DFT results

crystal  space group  functional  result
intermetallic BaSrAu  C2/m, monoclinic  r²SCAN+rVV10  nearest neighbours (Sr–Au) 3.27 Å; nearest neighbours (Ba–Au) 3.40 Å
ordered LaIn0.8Ga0.2  P4/mmm, tetragonal  r2SCAN meta-GGA  nearest neighbours (La–Ga) 3.29 Å; nearest neighbours (La–In) 3.41 Å
SrNi2B2  Cmcm  r2SCAN meta-GGA  nearest neighbours (B–B) 1.73 Å; nearest neighbours (Ni–B) 2.00 Å; nearest neighbours (Sr–B) 2.87 Å
cerium platinum antimonide CePtSb  F-43m, cubic  r²SCAN+rVV10  nearest neighbours (Ce–Pt) 2.91 Å; nearest neighbours (Pt–Sb) 2.91 Å
strontium calcium tin nitride Sr5Ca2Sn3N2  Cmmm, orthorhombic  r2SCAN meta-GGA  nearest neighbours (Ca–N) 2.24 Å; nearest neighbours (Sr–N) 2.59 Å; nearest neighbours (Sn–Sn) 3.18 Å; nearest neighbours (Sr–Sn) 3.59 Å
lanthanum iridium telluride La3IrTe2  Fddd, orthorhombic  r²SCAN+rVV10  nearest neighbours (La–Ir) 2.79 Å; nearest neighbours (La–Te) 3.24 Å
La5RhZn2  Pbam  r2SCAN meta-GGA  nearest neighbours (La–Rh) 2.64 Å; nearest neighbours (La–Zn) 3.11 Å
C12H23Al2NO  P-1, triclinic  r²SCAN+rVV10  nearest neighbours (N–H) 1.02 Å; nearest neighbours (H–C) 1.08 Å; nearest neighbours (C–C) 1.38 Å; nearest neighbours (C–O) 1.41 Å; nearest neighbours (Al–C) 1.96 Å